1. Li2Tl2NpSe4 [C2/m, #12]: r2SCAN+rVV10 nearest neighbours (Li–Se) 2.53 Å, nearest neighbours (Np–Se) 2.84 Å, nearest neighbours (Tl–Se) 3.32 Å
2. Sr2Au6Si [Fm-3m, #225]: r2SCAN mean Bader charge (Sr) 1.46 e, mean Bader charge (Au) -0.67 e, mean Bader charge (Si) 1.12 e
3. Nb2Rh2GaSb [I-42d, #122]: r2SCAN largest longitudinal e 0.53 C/m², largest longitudinal d 3.3 pC/N, largest shear d 6.0 pC/N, size of hydrostatic d 0.0 pC/N, largest longitudinal g 11.8 mV m/N, largest thickness coupling k2 0.4 %
4. V2O3(SeO4)2 [C2/c], Si on V's site: r2SCAN with HSE06 band edges zero phonon line (hole capture at charge -1) 3.06 eV, relaxation energy (hole capture at charge -1) 1.27 eV, mean phonon energy (hole capture at charge -1) 82 meV, classical barrier to nonradiative capture (hole capture at charge -1) 0.63 eV, emission peak if radiative (hole capture at charge -1) 1.79 eV, emission width at 300 K (hole capture at charge -1) 0.79 eV